{"formula": "orthorhombic Ti₃Ga₂Al", "sg": "Cmmm, No. 65", "xc": "r2SCAN meta-GGA", "C44 [GPa]": 119, "C55 [GPa]": 120, "C66 [GPa]": 74.1}
{"formula": "monoclinic C₁₆H₁₄MnN₈", "sg": "P2₁/c, No. 14", "xc": "r2SCAN+rVV10", "C11 [GPa]": 12.4, "C12 [GPa]": 11.8, "C13 [GPa]": 4.5, "C22 [GPa]": 18.9, "C23 [GPa]": 6.8, "C33 [GPa]": 23.8}
{"formula": "type-V clathrate silicon", "xc": "r2SCAN meta-GGA", "C11 [GPa]": 148, "C12 [GPa]": 49.0, "C13 [GPa]": 49.4, "C33 [GPa]": 149, "C44 [GPa]": 50.4}
{"formula": "tetragonal Ir₅In₂Sn₅", "sg": "I4mm, No. 107", "xc": "r2SCAN meta-GGA", "C11 [GPa]": 245, "C12 [GPa]": 131, "C13 [GPa]": 102, "C33 [GPa]": 236, "C44 [GPa]": 52.6, "C66 [GPa]": 93.5}